rhombohedral ordered CdTe<sub>0.8</sub>S<sub>0.2</sub> (R3m); r2SCAN with spin–orbit coupling; valence spin splitting 0.00 meV; conduction spin splitting 0.00 meV; conduction spin splitting coefficient α 0.35 eV Å
La2S3 (Pnma); r2SCAN with spin–orbit coupling; valence spin splitting 0.00 meV; valence spin splitting coefficient α 0.00 eV Å; conduction spin splitting 0.00 meV; conduction spin splitting coefficient α 0.00 eV Å
triclinic C<sub>18</sub>H<sub>13</sub>NO<sub>2</sub> (P-1); r2SCAN with spin–orbit coupling; valence spin splitting 0.00 meV; valence spin splitting coefficient α 0.00 eV Å; conduction spin splitting 0.00 meV; conduction spin splitting coefficient α 0.00 eV Å
orthorhombic fluorotribromomethane (Pnma); r2SCAN with spin–orbit coupling; valence spin splitting 0.00 meV; valence spin splitting coefficient α 0.00 eV Å; conduction spin splitting 0.00 meV; conduction spin splitting coefficient α 0.00 eV Å
GeS (R3m); r2SCAN with spin–orbit coupling; valence spin splitting 40 meV; conduction spin splitting 16 meV; conduction spin splitting coefficient α 0.45 eV Å
monoclinic C<sub>20</sub>H<sub>8</sub>N<sub>2</sub>S<sub>4</sub> (P2<sub>1</sub>); r2SCAN with spin–orbit coupling; valence spin splitting 0.00 meV; conduction spin splitting 0.00 meV
trigonal CoInTeO<sub>6</sub> (P312); r2SCAN with spin–orbit coupling; valence spin splitting 6 meV; conduction spin splitting 0.00 meV
orthorhombic Rb<sub>2</sub>Ag<sub>2</sub>ZrSe<sub>4</sub> (C222); r2SCAN with spin–orbit coupling; valence spin splitting 0.00 meV; valence spin splitting coefficient α 0.06 eV Å; conduction spin splitting 0.00 meV
monoclinic Ba<sub>2</sub>Ce<sub>3</sub>S<sub>8</sub> (C2/m); r2SCAN with spin–orbit coupling; valence spin splitting 0.00 meV; valence spin splitting coefficient α 0.00 eV Å; conduction spin splitting 0.00 meV; conduction spin splitting coefficient α 0.00 eV Å
monoclinic Rb<sub>2</sub>CeY<sub>2</sub>S<sub>6</sub> (C2/m); r2SCAN with spin–orbit coupling; valence spin splitting 0.00 meV; valence spin splitting coefficient α 0.00 eV Å; conduction spin splitting 0.00 meV; conduction spin splitting coefficient α 0.00 eV Å
PbBeSi2O6 (C2/c); r2SCAN with spin–orbit coupling; valence spin splitting 0.00 meV; valence spin splitting coefficient α 0.00 eV Å; conduction spin splitting 0.00 meV; conduction spin splitting coefficient α 0.00 eV Å
monoclinic Cs<sub>2</sub>LaInBr<sub>6</sub> (P2<sub>1</sub>/c); r2SCAN with spin–orbit coupling; valence spin splitting 0.00 meV; valence spin splitting coefficient α 0.00 eV Å; conduction spin splitting 0.00 meV; conduction spin splitting coefficient α 0.00 eV Å
monoclinic Ba<sub>3</sub>Be<sub>2</sub>[B<sub>4</sub>O<sub>9</sub>(OH)](BO<sub>3</sub>) (Cm); r2SCAN with spin–orbit coupling; valence spin splitting 0.00 meV; conduction spin splitting 0.00 meV
rhombohedral KAcPo<sub>2</sub> (R-3m); r2SCAN with spin–orbit coupling; valence spin splitting 0.00 meV; valence spin splitting coefficient α 0.00 eV Å; conduction spin splitting 0.00 meV; conduction spin splitting coefficient α 0.00 eV Å
monoclinic LaGeN<sub>2</sub> (C2/c); r2SCAN with spin–orbit coupling; valence spin splitting 0.00 meV; valence spin splitting coefficient α 0.00 eV Å; conduction spin splitting 0.00 meV; conduction spin splitting coefficient α 0.00 eV Å
triclinic C<sub>15</sub>H<sub>10</sub>ClNOS<sub>2</sub> (P-1); r2SCAN with spin–orbit coupling; valence spin splitting 0.00 meV; valence spin splitting coefficient α 0.00 eV Å; conduction spin splitting 0.00 meV; conduction spin splitting coefficient α 0.00 eV Å